BaCaAg2As2 (P-3m1), (0001) surface, ending in half a plane of Ba over As, from the bulk band edges
functional: HSE06
remark: The ionisation energy lies outside the usual range, so it may be wrong
surface ionization potential (IP): 1.20 eV

YSbF8 (P21/m), (100) surface, ending in F over half a plane of F and Sb, from the bulk band edges
functional: HSE06
surface ionization potential (IP): 11.23 eV

BaInGeF (P3m1), (11-20) surface
functional: r²SCAN
surface ionization potential (IP): 3.71 eV

ordered Mg0.5Hg0.5O (11-26) surface (R-3m), O termination above MgHg, from the bulk band edges
functional: HSE06
surface ionization potential (IP): 7.80 eV

W2Cs3Cl9 (10-11) surface (P63/mmc), Cl termination above Cs, from the bulk band edges
functional: HSE06
surface ionization potential (IP): 5.21 eV

bismuth thiophosphate (112) surface (Ibca), S termination above S, a half-occupied layer of S and 2 S, from the bulk band edges
functional: r2SCAN+rVV10
surface ionization potential (IP): 6.48 eV

ordered CuAlTe0.5Se1.5 (110) surface (C2), Cu termination above Se, from the bulk band edges
functional: HSE06
surface ionization potential (IP): 5.73 eV

potassium hexahydroxoplumbate(IV) (R-3), (11-20)-oriented surface, a half-occupied layer of H termination above O, a half-occupied layer of H and O, from the bulk band edges
functional: HSE06
surface ionization potential (IP): 7.48 eV